First-principles data

monoclinic YSb3S6 in P21/m was studied in DFT-HSE06, where its theoretical electronic band gap equals 1.56 eV. orthorhombic SrFe2OSe2 in Pmmn was studied in DFT-HSE06, where its theoretical electronic band gap equals 2.52 eV. Within DFT-HSE06, tetragonal LiBe2InTe4 in I-4 is found to have a theoretical electronic band gap of 2.04 eV. hexagonal RuTa4S8 in P63/mmc was studied in DFT-r2SCAN, where its theoretical electronic band gap equals 0.00 eV. cubic Ca3MgO in Pm-3m (lattice fixed to that of Ba3MgO) was studied in DFT-HSE06, where its theoretical electronic band gap equals 0.00 eV. orthorhombic Au3AgIn3Sb2 in C2221 was studied in r²SCAN+SOC, where its theoretical electronic band gap equals 0.00 eV. triclinic C13H11NO5 in P-1 was studied in DFT-HSE06, where its theoretical electronic band gap equals 3.03 eV. Within DFT-PBEsol, BaGd2Se3 in C2/m is found to have a theoretical electronic band gap of 0.00 eV. Within HSE06 with spin-orbit coupling, monoclinic Li2MoO3(TeO3) in P21/c (at the r2SCAN geometry) is found to have a theoretical electronic band gap of 4.23 eV. Within DFT-HSE06, monoclinic CuMg2InSe4 in Cm is found to have a theoretical electronic band gap of 1.03 eV. Within r²SCAN0, monoclinic SrHfV2O8 in C2/m (under uniaxial strain of +1.5% in the [001] direction) is found to have a theoretical electronic band gap of 5.63 eV. CrIr3 in P2/m was studied in DFT-HSE06 (remark: not the ground state), where its theoretical electronic band gap equals 0.00 eV. Within GW (G₀W₀@PBEsol), tetragonal iodine in I4/mmm is found to have a theoretical electronic band gap of 0.00 eV. In experiments on I2 (orthorhombic), the band gap is 1.3 eV (approximate value). CuNiZn2 in P4/mmm was studied in PBEsol+SOC, where its theoretical electronic band gap equals 0.00 eV. Within r²SCAN+D3(BJ), orthorhombic Os3O6Br5Cl in Fmm2 (+2% axial strain along [100] at fixed cross-section) is found to have a theoretical electronic band gap of 0.00 eV. Within DFT-HSE06, monoclinic Fe3CrC2O4F12 in Cm is found to have a theoretical electronic band gap of 3.79 eV. monoclinic HfTaV2C4 in C2/m (under uniaxial strain of +1.5% in the [100] direction) was studied in PBEsol+DMFT, where its theoretical electronic band gap equals 0.00 eV. Within DFT-r2SCAN, MgAlGaO4 in Imma is found to have a theoretical electronic band gap of 4.79 eV. beta-sodium borohydride in P42/nmc was studied in DFT-HSE06, where its theoretical electronic band gap equals 7.62 eV. monoclinic Sr2FeRuO6 in C2/m was studied in DFT-HSE06, where its theoretical electronic band gap equals 2.37 eV. rhombohedral Ba2SbI in R-3m was studied in DFT-HSE06, where its theoretical electronic band gap equals 1.53 eV. rhombohedral scandium trialuminide in R-3m (lattice fixed to that of YAl3) was studied in DFT-HSE06, where its theoretical electronic band gap equals 0.00 eV. Mg3CrV2F12 in P-1 was studied in DFT-HSE06, where its theoretical electronic band gap equals 3.80 eV. hexagonal copper(III) fluoride in P6322 was studied in MS2, where its theoretical electronic band gap equals 0.00 eV. monoclinic UTiSe4 in P2/m was studied in r²SCAN+rVV10, where its theoretical electronic band gap equals 0.00 eV. Within r²SCANh, monoclinic RbSnInBr4Cl2 in C2 is found to have a theoretical electronic band gap of 3.10 eV. monoclinic Rb2TlSb in P21/m was studied in r²SCAN+rVV10, where its theoretical electronic band gap equals 0.65 eV. cubic IrPt7 in Fm-3m was studied in DFT-HSE06, where its theoretical electronic band gap equals 0.00 eV. Within DFT-PBEsol, the (110) surface of TiB in Pnma (4.1 Å film) is found to have a theoretical electronic band gap of 0.00 eV. Experiment gives bulk TiB (Pnma) a band gap of 0 eV (a metal, no gap). cubic TaMn4Au in F-43m was studied in DFT-r2SCAN, where its theoretical electronic band gap equals 0.00 eV. rhombohedral barium hexafluorosilicate in R-3m was studied in HSEsol+SOC, where its theoretical electronic band gap equals 9.90 eV. V2PdC in P63/mmc was studied in DFT-r2SCAN, where its theoretical electronic band gap equals 0.00 eV.